With DFT (r2SCAN), we obtain for Mg3In2Ga2 in #2 a Fermi-level DOS projected onto In 5s orbitals (per eV per In atom) of 0.10, a Fermi-level DOS projected onto In 5p orbitals (per eV per In atom) of 0.39, a Fermi-level DOS projected onto Ga 4s orbitals (per eV per Ga atom) of 0.11 and a Fermi-level DOS projected onto Ga 4p orbitals (per eV per Ga atom) of 0.37. Calculations on Rb2TlMn2Cl7 in #139 with r2SCAN+U+rVV10 yield an energy above the convex hull of 8 meV/atom, a crystal density of 3.75 g/cm^3 and a DFT+SOC formation energy of -1.779 eV/atom. With DFT (r2SCAN), we obtain for a (010)-oriented surface of DyCr6Ge6 in #38 (outermost layer DyCr2Ge2, subsurface 2 Ge) a workfunction of 3.94 eV. With DFT (r2SCAN), we obtain for Sr2CaNpO6 in P21/c a V/N of 15.1 Å3/atom. Calculations on MgTi2In2 in P4/mbm with DFT (r2SCAN) (remark: The state that began with all its spins parallel has moments of quite other sizes, and lies 54 meV per spin above this order in r2SCAN, which is far less than in the model. So its spins don't follow the model, and none of these values can be relied on) yield a Weiss temperature of -651 K. With DFT (r2SCAN), we obtain for Y2Cu2O5 in #62 a largest sphere-integrated spin magnetic moment of 0.54 μB and a min E(other magnetic orders) − min E(altermagnetic orders) of -2.8 meV per magnetic atom. With DFT (r2SCAN), we obtain for Mg5HfPd6 in #71 a NN Hf–Pd separation of 2.72 angstrom and a NN Mg–Pd separation of 2.74 angstrom. Calculations on LiIr3 in Imm2 with DFT (r2SCAN) yield a plasma energy ħω_p of 6.21 eV, a r.m.s. Fermi speed of 5.61 ×10⁵ m/s, a ρλ of 7.73 ×10⁻¹⁶ Ω m², a plasma frequency along the direction where it is lowest of 4.78 eV, an ω_p,max of 7.77 eV and a ρλ product along the best axis of 5.52 ×10⁻¹⁶ Ω m². With DFT (r2SCAN), we obtain for Y6ZnGe2S14 in #143 a second-order elastic constant C15 of -1.5 GPa. With DFT (r2SCAN), we obtain for ordered Hg0.25Zn0.75S in #31 a formation enthalpy of -0.78 eV/atom. Calculations on Y2PdPt in #123 with DFT (r2SCAN) yield a plasma energy ħω_p of 6.37 eV, a r.m.s. Fermi speed of 7.78 ×10⁵ m/s, a ρλ of 9.50 ×10⁻¹⁶ Ω m², a plasma frequency along the direction where it is lowest of 6.32 eV, an ω_p,max of 6.48 eV and a ρλ product along the best axis of 9.26 ×10⁻¹⁶ Ω m². Calculations on n-type carriers in elpasolite Cs2NaYF6 with HSE06+SOC yield a Seebeck coefficient at 300 K and a carrier concentration of 1e+18 cm⁻³ of -392 μV K⁻¹, a Seebeck coefficient at 300 K and a carrier concentration of 1e+19 cm⁻³ of -202 μV K⁻¹ and a Seebeck coefficient at 300 K and a carrier concentration of 1e+20 cm⁻³ of -63 μV K⁻¹. Calculations on cubic CdSe(110) deposited on tetragonal AlInAs2(100) [zincblende (110)] with r2SCAN+rVV10 yield a work of separation of 1.43 J/m2, a shortest interfacial contact distance of 2.44 angstrom and an interface dipole of -0.13 eV. Calculations on CdIn2GeN4 in I-42m with DFT (r2SCAN) yield an electron–LO-phonon coupling constant α_e of 0.203, a binding energy of the electron polaron of 14 meV, a polaronic electron mass of 0.073 m_e, a hole Fröhlich coupling constant of 0.692, an E_b (hole polaron) of 49 meV and an average longitudinal optical (LO) phonon energy of 69 meV. Calculations on LaScCu2 in #123 with BEEF-vdW yield a lowest optical phonon frequency at Γ (imaginary shown as negative) of 90.14 cm⁻¹. Calculations on Ba13O12 in I4/m with optB86b-vdW yield a V/N of 22.0 Å3/atom.